Simulation summary

Formula  Symmetry  Method  Remark  Result
CaAgP  P-62m  HSE06 + spin-orbit coupling  -  σ/τ at zero doping and T = 300 K 0.022 ×10¹⁸ per Ω m s; σ/τ at zero doping and T = 600 K 0.28 ×10¹⁸ per Ω m s; σ/τ at zero doping and T = 900 K 0.82 ×10¹⁸ per Ω m s
Sn2SeS3  Pm, No. 6  HSE06 + spin-orbit coupling  -  σ/τ at zero doping and T = 900 K 0.00030 ×10¹⁸ per Ω m s
MoO2Br2  Cc, No. 9  HSE06 + spin-orbit coupling  -  σ/τ at zero doping and T = 900 K 4.4e-05 ×10¹⁸ per Ω m s
Sr5CaTe6  C2/m  r2SCAN + spin-orbit coupling  -  σ/τ at zero doping and T = 900 K 0.00010 ×10¹⁸ per Ω m s
SnBi3Ag3Se8  R-3m, No. 166  r2SCAN + spin-orbit coupling  The undoped crystal's own electrons and holes change the coefficient by 10 μV/K or more up to 10¹⁹ per cm³ at 300 K, up to 10²⁰ at 600 K and up to 10²⁰ at 900 K, and the second set's often at heavier doping and lower temperature too. Those values hang on the gap, and on giving electrons and holes the same relaxation time. r2SCAN usually makes a gap too narrow. HSE06 gives these bands a gap of 0.45 eV  relaxation-time-normalized electrical conductivity of the undoped crystal parallel to the a axis at 300 K 0.55 ×10¹⁸ per Ω m s; relaxation-time-normalized electrical conductivity of the undoped crystal parallel to the a axis at 600 K 3.0 ×10¹⁸ per Ω m s; relaxation-time-normalized electrical conductivity of the undoped crystal parallel to the a axis at 900 K 7.3 ×10¹⁸ per Ω m s; intrinsic σ/τ along c at 300 K 0.30 ×10¹⁸ per Ω m s; intrinsic σ/τ along c at 600 K 1.8 ×10¹⁸ per Ω m s; intrinsic σ/τ along c at 900 K 4.7 ×10¹⁸ per Ω m s
TlPrTe2  R-3m  hybrid DFT (HSE06)  -  σ/τ at zero doping and T = 600 K 0.00064 ×10¹⁸ per Ω m s; σ/τ at zero doping and T = 900 K 0.024 ×10¹⁸ per Ω m s
BiCa4SbO  I4mm, No. 107  r2SCAN + spin-orbit coupling  The undoped crystal's own electrons and holes change the coefficient by 10 μV/K or more up to 10¹⁸ per cm³ at 900 K, and the second set's often at heavier doping and lower temperature too. Those values hang on the gap, and on giving electrons and holes the same relaxation time. r2SCAN usually makes a gap too narrow. HSE06 gives these bands a gap of 1.09 eV  relaxation-time-normalized electrical conductivity of the undoped crystal parallel to the a axis at 600 K 0.0010 ×10¹⁸ per Ω m s; relaxation-time-normalized electrical conductivity of the undoped crystal parallel to the a axis at 900 K 0.030 ×10¹⁸ per Ω m s; intrinsic σ/τ along c at 600 K 0.00030 ×10¹⁸ per Ω m s; intrinsic σ/τ along c at 900 K 0.0094 ×10¹⁸ per Ω m s
Ga2CaBa2As4  C2/m, No. 12  HSE06 + spin-orbit coupling  -  σ/τ at zero doping and T = 300 K 0.00015 ×10¹⁸ per Ω m s; σ/τ at zero doping and T = 600 K 0.069 ×10¹⁸ per Ω m s; σ/τ at zero doping and T = 900 K 0.68 ×10¹⁸ per Ω m s
TiMgAg2Se4  I-4, No. 82  r2SCAN + spin-orbit coupling  The undoped crystal's own electrons and holes change the coefficient by 10 μV/K or more up to 10¹⁸ per cm³ at 900 K, and the second set's often at heavier doping and lower temperature too. Those values hang on the gap, and on giving electrons and holes the same relaxation time. r2SCAN usually makes a gap too narrow. HSE06 gives these bands a gap of 2.02 eV  relaxation-time-normalized electrical conductivity of the undoped crystal parallel to the a axis at 600 K 3.3e-05 ×10¹⁸ per Ω m s; relaxation-time-normalized electrical conductivity of the undoped crystal parallel to the a axis at 900 K 0.0044 ×10¹⁸ per Ω m s; intrinsic σ/τ along c at 600 K 1.6e-05 ×10¹⁸ per Ω m s; intrinsic σ/τ along c at 900 K 0.0019 ×10¹⁸ per Ω m s
Ag4SiO4  P4_2/n, No. 86  r2SCAN + spin-orbit coupling  The undoped crystal's own electrons and holes change the coefficient by 10 μV/K or more up to 10¹⁸ per cm³ at 900 K, and the second set's often at heavier doping and lower temperature too. Those values hang on the gap, and on giving electrons and holes the same relaxation time. r2SCAN usually makes a gap too narrow. HSE06 gives these bands a gap of 1.84 eV  σ/τ at zero doping and T = 600 K 0.00052 ×10¹⁸ per Ω m s; σ/τ at zero doping and T = 900 K 0.021 ×10¹⁸ per Ω m s
SnS2  R-3m, No. 166  r2SCAN + spin-orbit coupling  -  relaxation-time-normalized electrical conductivity of the undoped crystal parallel to the a axis at 900 K 0.00098 ×10¹⁸ per Ω m s; intrinsic σ/τ along c at 900 K 0.00038 ×10¹⁸ per Ω m s
UPbO4  Pbcm, No. 57  r2SCAN + spin-orbit coupling  -  relaxation-time-normalized electrical conductivity of the undoped crystal parallel to the a axis at 900 K 0.0027 ×10¹⁸ per Ω m s; undoped electrical conductivity over relaxation time along the b axis at 900 K 0.0031 ×10¹⁸ per Ω m s; intrinsic σ/τ along c at 900 K 0.0022 ×10¹⁸ per Ω m s
InTe  R3m, No. 160  r2SCAN + spin-orbit coupling  The undoped crystal's own electrons and holes change the coefficient by 10 μV/K or more up to 10¹⁸ per cm³ at 900 K, and the second set's often at heavier doping and lower temperature too. Those values hang on the gap, and on giving electrons and holes the same relaxation time. r2SCAN usually makes a gap too narrow. HSE06 gives these bands a gap of 0.90 eV  σ/τ at zero doping and T = 600 K 0.0099 ×10¹⁸ per Ω m s; σ/τ at zero doping and T = 900 K 0.14 ×10¹⁸ per Ω m s
NbSiAs  P4/nmm, No. 129  HSE06 + spin-orbit coupling  -  relaxation-time-normalized electrical conductivity of the undoped crystal parallel to the a axis at 300 K 92 ×10¹⁸ per Ω m s; relaxation-time-normalized electrical conductivity of the undoped crystal parallel to the a axis at 600 K 100 ×10¹⁸ per Ω m s; relaxation-time-normalized electrical conductivity of the undoped crystal parallel to the a axis at 900 K 110 ×10¹⁸ per Ω m s; intrinsic σ/τ along c at 300 K 67 ×10¹⁸ per Ω m s; intrinsic σ/τ along c at 600 K 79 ×10¹⁸ per Ω m s; intrinsic σ/τ along c at 900 K 88 ×10¹⁸ per Ω m s
ZnCd3O4  Pmn2_1, No. 31  HSE06 + spin-orbit coupling  -  σ/τ at zero doping and T = 900 K 0.0028 ×10¹⁸ per Ω m s
Ga2Sr3P4  C2/c, No. 15  HSE06 + spin-orbit coupling  -  σ/τ at zero doping and T = 900 K 9.7e-05 ×10¹⁸ per Ω m s
PdNb2S6  C2/m, No. 12  HSE06 + spin-orbit coupling  -  σ/τ at zero doping and T = 300 K 4.1 ×10¹⁸ per Ω m s; σ/τ at zero doping and T = 600 K 11 ×10¹⁸ per Ω m s; σ/τ at zero doping and T = 900 K 18 ×10¹⁸ per Ω m s
CuCoSnS4  Imma  r2SCAN + spin-orbit coupling  The undoped crystal's own electrons and holes change the coefficient by 10 μV/K or more up to 10¹⁹ per cm³ at 600 K and up to 10²⁰ at 900 K, and the second set's often at heavier doping and lower temperature too. Those values, of which some even have their sign reversed, hang on the gap, and on giving electrons and holes the same relaxation time. r2SCAN usually makes a gap too narrow  relaxation-time-normalized electrical conductivity of the undoped crystal parallel to the a axis at 300 K 9.1e-05 ×10¹⁸ per Ω m s; relaxation-time-normalized electrical conductivity of the undoped crystal parallel to the a axis at 600 K 0.062 ×10¹⁸ per Ω m s; relaxation-time-normalized electrical conductivity of the undoped crystal parallel to the a axis at 900 K 0.72 ×10¹⁸ per Ω m s; undoped electrical conductivity over relaxation time along the b axis at 300 K 0.00010 ×10¹⁸ per Ω m s; undoped electrical conductivity over relaxation time along the b axis at 600 K 0.075 ×10¹⁸ per Ω m s; undoped electrical conductivity over relaxation time along the b axis at 900 K 0.87 ×10¹⁸ per Ω m s
MgHgTe2  Pmn21  r2SCAN + spin-orbit coupling  The undoped crystal's own electrons and holes change the coefficient by 10 μV/K or more up to 10¹⁸ per cm³ at 900 K, and the second set's often at heavier doping and lower temperature too. Those values hang on the gap, and on giving electrons and holes the same relaxation time. r2SCAN usually makes a gap too narrow. HSE06 gives these bands a gap of 1.14 eV  relaxation-time-normalized electrical conductivity of the undoped crystal parallel to the a axis at 600 K 0.0013 ×10¹⁸ per Ω m s; relaxation-time-normalized electrical conductivity of the undoped crystal parallel to the a axis at 900 K 0.036 ×10¹⁸ per Ω m s; undoped electrical conductivity over relaxation time along the b axis at 600 K 0.00081 ×10¹⁸ per Ω m s; undoped electrical conductivity over relaxation time along the b axis at 900 K 0.022 ×10¹⁸ per Ω m s; intrinsic σ/τ along c at 600 K 0.00083 ×10¹⁸ per Ω m s; intrinsic σ/τ along c at 900 K 0.023 ×10¹⁸ per Ω m s
ScCu3S3  R-3, No. 148  r2SCAN + spin-orbit coupling  The undoped crystal's own electrons and holes change the coefficient by 10 μV/K or more up to 10¹⁸ per cm³ at 900 K, and the second set's often at heavier doping and lower temperature too. Those values hang on the gap, and on giving electrons and holes the same relaxation time. r2SCAN usually makes a gap too narrow. HSE06 gives these bands a gap of 1.95 eV  σ/τ at zero doping and T = 600 K 0.00012 ×10¹⁸ per Ω m s; σ/τ at zero doping and T = 900 K 0.011 ×10¹⁸ per Ω m s
Zr2Ni2GaSb  I-42d  HSE06 + spin-orbit coupling  -  relaxation-time-normalized electrical conductivity of the undoped crystal parallel to the a axis at 600 K 0.017 ×10¹⁸ per Ω m s; relaxation-time-normalized electrical conductivity of the undoped crystal parallel to the a axis at 900 K 0.31 ×10¹⁸ per Ω m s; intrinsic σ/τ along c at 600 K 0.013 ×10¹⁸ per Ω m s; intrinsic σ/τ along c at 900 K 0.25 ×10¹⁸ per Ω m s
α-PtNa2O3  C2/c, No. 15  r2SCAN + spin-orbit coupling  -  σ/τ at zero doping and T = 900 K 0.00012 ×10¹⁸ per Ω m s
α-MoHg2O4  C2/c, No. 15  r2SCAN + spin-orbit coupling  -  σ/τ at zero doping and T = 900 K 0.00010 ×10¹⁸ per Ω m s
rock-salt PrN  -  hybrid DFT (HSE06)  -  σ/τ at zero doping and T = 300 K 0.00012 ×10¹⁸ per Ω m s; σ/τ at zero doping and T = 600 K 0.069 ×10¹⁸ per Ω m s; σ/τ at zero doping and T = 900 K 0.78 ×10¹⁸ per Ω m s